Computed values

Within r2SCAN, V₄Mo₃Tc in Pmmm is found to have a total spin moment of 0.00 μB per formula unit.
FePtCu in Imm2 was studied in r2SCAN, where its net moment equals 3.53 μB/formula unit.
Re₂Pt₄Si in P4/mmm was studied in r2SCAN, where its magnetic moment equals 0.00 μB/formula unit.
Within r2SCAN, NaLiRuNbO₆ in Pc is found to have a magnetic moment per formula unit of 0.00 μB.
Sr2IrGaO6 in C2/m was studied in LDA, where its total spin moment equals 0.41 μB/formula unit.
Within HSE06, FeCoSi in Pnma is found to have a M_tot of 4.13 μB per formula unit.
MgCuAgBe3 in R3m was studied in r2SCAN, where its total magnetic moment equals 0.00 μB/formula unit.
Fe₂Pt₂NiPd in P1 was studied in r2SCAN (remark: another spin order may be lower), where its total magnetic moment per formula unit equals 8.25 μB.
Within r2SCAN, Ti₃Fe₂Ru in P4/mmm is found to have a net magnetic moment of 0.00 μB per formula unit.
Cu₂BeSiTe₄ in I4̄2m was studied in r2SCAN, where its net moment per formula unit equals 0.00 μB.
MnCr₂SiSe₆ in R3 was studied in PBEsol (remark: another spin order may be lower), where its magnetic moment per formula unit equals 9.34 μB.
Within LDA, Nb₃Fe₂Cu in P4/mmm (remark: another spin order may be lower) is found to have a total spin moment per formula unit of 1.60 μB.
Within r²SCAN+rVV10, MgZnO2 in Pna21 is found to have a total magnetic moment per formula unit of 0.00 μ_B.
Within r²SCAN+rVV10, NiIn₄ in Cmce is found to have a total magnetic moment of 0.00 μB/formula unit.
Within HSE06, CuZn2(AsO4)2 in P-1 (remark: the magnetic order is undecided) is found to have a total spin moment of 0.00 μB/formula unit.
Within r2SCAN, Ca2Pd6B in P4/mmm is found to have a total spin moment of 0.00 μB per formula unit.
Tl₂HfF₆ in F4̄3m was studied in r2SCAN, where its magnetic moment equals 0.00 μB/formula unit.
Within r2SCAN, GdIr4B4 in P42/n is found to have a magnetic moment per formula unit of 0.00 μB.
Within LAK, Nb3VO8 in Cmmm (remark: other calculations of this phase find no net moment) is found to have a magnetic moment of 4.00 μB/formula unit.
Within r2SCAN, Nb3Fe8Pt in R3m is found to have a magnetic moment of 16.99 μB/formula unit.
Within r2SCAN, TaCuGa in Cmcm is found to have a magnetic moment per formula unit of 0.00 μB.
Within r2SCAN, Zr₆MnSb₂ in P6̄2m is found to have a total magnetic moment of 0.00 μB/formula unit.
Li₄Zn₂Si₃ in I4̄ was studied in r2SCAN, where its total magnetic moment equals 0.00 μB per formula unit.
ZrCo₄Ag in F4̄3m was studied in r2SCAN, where its total magnetic moment per formula unit equals 5.89 μ_B.
Ca₂AlPCl₄ in P3̄m1 was studied in r2SCAN, where its total spin moment equals 0.00 μB/formula unit.
Fe₃CoPdMn in P3m1 was studied in LDA (remark: another spin order may be lower), where its magnetic moment equals 9.80 μB/formula unit.
Within r2SCAN, VFeSn in Cm is found to have a magnetic moment of 0.00 μB/formula unit.
Rb₂CuMnCl₆ in P3̄m1 was studied in PBEsol+SOC (remark: another spin order may be lower), where its net magnetic moment equals 4.00 μB per formula unit.
Tl₂In₂GaPb₅ in P4/mmm was studied in PBEsol, where its total spin moment equals 0.00 μB per formula unit.
Within PBEsol, 1T-CrTe2 in P-3m1 is found to have a total magnetic moment per formula unit of 2.42 μB.
Within r²SCAN+U, Sr₃Ti₂TcO₉ in C2/m is found to have a total magnetic moment per formula unit of 0.00 μB.
scheelite-type CeGeO₄ was studied in r2SCAN, where its net magnetic moment equals 0.00 μB per formula unit.